tetragonal AlAsGa4N4 (I-4m2), at a pressure of 5 GPa
functional: SevenNet-0 (machine-learned potential)
remark: doubtful: it relaxed to a cell whose proportions differ from the given one's by over 8%
softest optical mode frequency at q = 0 (negative if unstable): 60.47 cm⁻¹

orthorhombic ordered AlSBr0.5I0.5 (Pmm2)
functional: r2SCAN+D4
remark: doubtful
harmonic mean of the directional hole effective masses: 0.486 m_0

monoclinic ordered In0.5Ga0.5As0.25Sb0.25P0.5 (Pm)
functional: MS2
volume per atom: 25.5 Å^3/atom

MgSnTeO6 (P-31c)
functional: r²SCAN
CBM effective mass: 0.30 m_0